Simulation summary

Nb4NiRh4 (I4/mmm) was studied in r2SCAN, where its energy above hull (E_hull) equals 53 meV atom⁻¹, its cohesive energy equals 6.18 eV atom⁻¹, its density of states at the Fermi level equals 0.99 per eV per atom, its Sommerfeld constant without mass enhancement equals 21.06 mJ/(mol K²) and its ρ equals 10.24 g/cm³.